First-principles data

Q: What does EAM (force field) give for Zr<sub>8</sub>Pt<sub>2</sub>CuNi (space group I4/mmm)?
A: The unit cell volume is 470.9 Å³ and the number of atoms in the cell is 24.

Task: estimate the DFT-HSE06 result for CsI (cesium iodide) (space group P-6m2).
Answer: unit cell volume (Z = 1) 118.6 Å³

Task: estimate the DFT-PBEsol result for Ga<sub>2</sub>InN<sub>2</sub>Sb (space group Cm).
Answer: unit-cell volume (Z = 2) 203.8 Å³

Task: estimate the r2SCANh result for Nd<sub>2</sub>Pd<sub>2</sub>O<sub>5</sub> (space group P4<sub>2</sub>/m).
Answer: unit cell volume 241.4 Å³, number of formula units Z 2 and volume per atom 13.41 Å³